Calculated properties

PBEsol+D3(BJ) gives a (110)-oriented surface of Ga2SiS [I-42d] (9.8 Å thick film) (remark: doubtful: it includes the strain energy of another functional's geometry) a surface energy per unit area of 0.9 J/m2.

DFT (r2SCAN) predicts that a (100)-oriented surface of Ta4Fe4Si7 [I4/mmm] (3 Si termination above Ta) has a surface energy per unit area of 2.1 J/m2.

DFT (r2SCAN) predicts that a (100)-oriented surface of YCuSe2 [Pnma] has a surface energy per unit area of 0.5 J/m2.

DFT (r2SCAN) gives a (10-10)-oriented surface of Pt2ZnAl2 [P-3m1] (half a plane of Zn termination above PtAl) a surface energy per unit area of 1.4 J/m2.